Computed values

[r2SCAN with HSE06 band edges] rhombohedral Ca₃(PO₄)₂ (TCP) (#166), Cl-on-O substitution, 18h site at (0.16, 0.84, 0.57), under the most favorable growth conditions for the defect: formation energy with Fermi level in mid gap = 3.92 eV
[r2SCAN] orthorhombic Ni₆ZnGa₅ (#65): states at the Fermi level per eV per atom of its element (Ni 3d) = 0.54, states at the Fermi level per eV per atom of its element (Zn 3d) = 0.012, states at the Fermi level per eV per atom of its element (Ga 4s) = 0.051, states at the Fermi level per eV per atom of its element (Ga 4p) = 0.26
[r2SCAN] cubic Mg₇Ag (#225): field gradient Vzz (Ag) = 0.00 ×10²¹ V/m²
[r2SCAN+rVV10] monoclinic C₁₅H₁₄BrN (#9): volume = 10.0 Å³/atom
[r2SCAN] orthorhombic Sc₈Ga₂Al (#71): states at the Fermi level = 0.59 per eV per atom
[r2SCAN] RhPtSi (P4/nmm): density = 12.17 g/cm³, cohesive energy = 6.08 eV/atom, states at Fermi level = 0.32 per eV per atom
[r2SCAN] hexagonal TmPtSn (#189): plasma frequency = 3.13 eV, rms Fermi velocity = 5.21 ×10⁵ m/s, resistivity times mean free path = 27.5 ×10⁻¹⁶ Ω m², lowest plasma frequency = 2.41 eV, highest plasma frequency = 4.20 eV, resistivity times mean free path along best axis = 14.8 ×10⁻¹⁶ Ω m²
[r2SCAN] tetragonal ZrSiS (zirconium silicon sulfide) (#129): electron phonon coupling lambda = 0.11, three lowest branches share of lambda = 15 %, superconducting temperature = 0.00 K, superconducting temperature anisotropic = 0.00 K, Sommerfeld coefficient with phonon enhancement = 0.88 mJ/(K² mol of formula units), states of both spins at Fermi level = 0.11 per eV per atom